* CaPd2Au4 (space group I4/mmm): PBEsol+DMFT electronic heat capacity coefficient γ 5.313 mJ/(mol K²)
* Ge2Ti2VZr (space group P-4m2), ε_biax = -0.5% in the (001) plane: PBEsol+DMFT electronic heat capacity coefficient γ 18.300 mJ/(mol K²)
* SrRuFeGe2 (space group I-4m2): PBEsol+DMFT electronic heat capacity coefficient γ 56.70 mJ/(mol K²)
* Hf2TiCoV4Ge4 (space group Amm2), at 5 GPa: PBEsol+DMFT electronic heat capacity coefficient γ 19.39 mJ/(mol K²)
* C5Mo2Si3 (space group R3m): PBEsol+DMFT electronic heat capacity coefficient γ 11.43 mJ/(mol K²)
* MgRuSc2 (space group P4/mmm): PBEsol+DMFT electronic heat capacity coefficient γ 4.724 mJ/(mol K²)
* Ga2In2V (space group Fmmm): PBEsol+DMFT electronic heat capacity coefficient γ 14.965 mJ/(mol K²)
* Co4Cu (space group I4/m): PBEsol+DMFT electronic heat capacity coefficient γ 90.60 mJ/(mol K²)